{"compound": "Cr1 La1 O6 Te1", "space_group": "P-31c", "method": "r2SCAN+U", "thermal pressure coefficient along the a axis at 300 K [MPa/K]": 1.9, "b-axis thermal pressure coefficient at 300 K [MPa/K]": 1.9, "thermal pressure coefficient along the c axis at 300 K [MPa/K]": 1.2}
{"compound": "2H-SnS2", "space_group": "P-3m1", "method": "r2SCAN+rVV10", "thermal pressure coefficient along the a axis at 300 K [MPa/K]": 1.6, "b-axis thermal pressure coefficient at 300 K [MPa/K]": 1.6, "thermal pressure coefficient along the c axis at 300 K [MPa/K]": 0.63}
{"compound": "P1 Pt1 Y1", "space_group": "P-6m2", "method": "DFT (r2SCAN)", "thermal pressure coefficient along the a axis at 300 K [MPa/K]": 4.1, "b-axis thermal pressure coefficient at 300 K [MPa/K]": 4.1, "thermal pressure coefficient along the c axis at 300 K [MPa/K]": 3.2}
{"compound": "Ge2 Zr1", "space_group": "Cmcm", "method": "DFT (r2SCAN)", "thermal pressure coefficient along the a axis at 300 K [MPa/K]": 3.8, "b-axis thermal pressure coefficient at 300 K [MPa/K]": 2.8, "thermal pressure coefficient along the c axis at 300 K [MPa/K]": 4.0}
{"compound": "Al4 Co1 La1", "space_group": "Pmma", "method": "DFT (r2SCAN)", "thermal pressure coefficient along the a axis at 300 K [MPa/K]": 2.7, "b-axis thermal pressure coefficient at 300 K [MPa/K]": 3.2, "thermal pressure coefficient along the c axis at 300 K [MPa/K]": 2.5}
{"compound": "alpha-MoO3", "method": "r2SCAN+rVV10", "thermal pressure coefficient along the a axis at 300 K [MPa/K]": 1.8, "b-axis thermal pressure coefficient at 300 K [MPa/K]": 1.5, "thermal pressure coefficient along the c axis at 300 K [MPa/K]": 1.5}
{"compound": "Co1 Fe1 P1", "space_group": "Pnma", "method": "DFT (r2SCAN)", "thermal pressure coefficient along the a axis at 300 K [MPa/K]": 7.3, "b-axis thermal pressure coefficient at 300 K [MPa/K]": 6.0, "thermal pressure coefficient along the c axis at 300 K [MPa/K]": 8.0}